{"formula": "NaBC", "sg": "P6_3/mmc", "xc": "r2SCAN+rVV10", "magnetic moment per atom [μ_B/atom]": 0.00}
{"formula": "Y2ThSi4", "sg": "Immm", "xc": "r2SCAN", "ε2^inter(0.5 eV)": 37, "ε2^inter(0.75 eV)": 39, "ε2^inter(1 eV)": 34, "ε2^inter(1.25 eV)": 35, "ε2^inter(1.5 eV)": 30, "ε2^inter(2 eV)": 17}
{"formula": "cubic antiperovskite Sr3SnO", "xc": "HSE06", "lowest zone-center optical phonon frequency (negative if imaginary) [cm⁻¹]": 85.28}
{"formula": "LiCaZnF6", "sg": "P312", "case": "on the lattice of LiSrZnF6", "xc": "PBEsol", "remark": "doubtful: a missing or small moment may come from starting with too little spin, or none", "density of states within about 0.2 eV of the Fermi energy [states/eV per atom]": 1.115}
{"formula": "Ni2CoIn2", "sg": "P3m1", "xc": "PET-OMat-S (machine-learned potential)", "C44 [GPa]": 27.64, "Poisson's ratio νH in the Hill approximation": 0.389, "polycrystalline longitudinal sound velocity [km/s]": 4.101, "polycrystalline transverse sound velocity [km/s]": 1.745, "θD^el [K]": 232.9}
{"formula": "TaAuGa2", "sg": "P4/mmm", "xc": "PET-OMat-S (machine-learned potential)", "C44 [GPa]": 51.71, "Poisson's ratio νH in the Hill approximation": 0.371, "polycrystalline longitudinal sound velocity [km/s]": 3.869, "polycrystalline transverse sound velocity [km/s]": 1.750, "θD^el [K]": 230.3}
{"formula": "CuGe2As3", "sg": "Cc", "case": "(010) face", "xc": "r2SCAN", "surface energy [J m-2]": 0.72}
{"formula": "Zr3GeO8", "sg": "I-42m", "case": "F on O's site, site 8i at 0.21 0.21 0.41", "xc": "r2SCAN with HSE06 band edges", "remark": "further charges may be stable", "(-1/+1) CTL above the VBM [eV]": 4.50, "(-1/+1) CTL below the CBM [eV]": 1.22}
{"formula": "Ba3Sc2S6", "sg": "I4/mmm", "case": "conduction electrons", "xc": "r2SCAN + spin-orbit coupling", "Seebeck coefficient S at T = 600 K and doping concentration 1e+18 cm⁻³ [μV K⁻¹]": -582, "Seebeck coefficient S at T = 600 K and doping concentration 1e+19 cm⁻³ [μV K⁻¹]": -384, "Seebeck coefficient S at T = 600 K and doping concentration 1e+20 cm⁻³ [μV K⁻¹]": -187, "Seebeck coefficient S at T = 600 K and doping concentration 1e+21 cm⁻³ [μV K⁻¹]": -52}
{"formula": "hydrogen trititanate", "sg": "C2/m", "case": "holes in the valence band", "xc": "HSE06 + spin-orbit coupling", "remark": "The holes are so heavy that they may hop rather than move in bands, which the calculation assumes", "Seebeck coefficient S at T = 900 K and doping concentration 1e+18 cm⁻³ [μV K⁻¹]": 870, "Seebeck coefficient S at T = 900 K and doping concentration 1e+19 cm⁻³ [μV K⁻¹]": 671, "Seebeck coefficient S at T = 900 K and doping concentration 1e+20 cm⁻³ [μV K⁻¹]": 473, "Seebeck coefficient S at T = 900 K and doping concentration 1e+21 cm⁻³ [μV K⁻¹]": 275}
{"formula": "EuMnSbF", "sg": "P4/nmm", "case": "at 300 K", "xc": "r2SCAN", "a-axis phonon thermal conductivity κph [W/mK]": 4.2, "κ_lat (b axis) [W/mK]": 4.2, "c-axis phonon thermal conductivity kph [W/mK]": 3.0}
{"formula": "BaBO2(OH)", "sg": "P2_1/c", "xc": "r2SCAN", "main component Vzz of the EFG tensor at Ba [×10²¹ V/m²]": -9.84, "EFG asymmetry (Ba)": 0.34, "absolute value of eQV_zz/h at the barium nucleus [MHz]": 56.2, "highest NQR transition frequency for Ba [MHz]": 28.6, "main component Vzz of the EFG tensor at H [×10²¹ V/m²]": 2.31, "EFG asymmetry (H)": 0.11}
{"formula": "Ca5Sn2As6", "sg": "Pbam", "case": "Al on Sn's site, in the growth that favours it most", "xc": "r2SCAN+rVV10 with HSE06 band edges", "formation energy with the Fermi level at midgap [eV]": -0.09}
{"formula": "PdTe2", "sg": "P-3m1", "case": "(10-10) surface, ending in Te over Pd", "xc": "r2SCAN+rVV10", "surface energy [J m-2]": 0.60}
{"formula": "Fe(C4H4N8)(SCN)2·2H2O", "sg": "P-1", "xc": "r2SCAN+rVV10", "elastic stiffness C45 [GPa]": 20.6, "elastic stiffness C46 [GPa]": 13.3, "elastic stiffness C56 [GPa]": 2.5}
{"formula": "W2Rh9Pt", "sg": "P4/mmm", "xc": "r2SCAN", "abs. cross section per particle volume (small sphere in water, 400–700 nm) [μm²/μm³]": 7.0, "abs. cross section per particle volume (small sphere in water, 700–1350 nm) [μm²/μm³]": 2.2}